Computed values

Pb3Sn2SeTe4 (I4mm)
functional: PBEsol
volume: 31.5 Å³ per atom

Sc6PtCu5 (Cmmm), (010) surface, 13.6 Å film
functional: r²SCAN
mean distance to the nearest neighbour: 2.691 Å
distance between the film's outermost nuclei: 11.61 Å
shortest distance between two atoms: 2.638 Å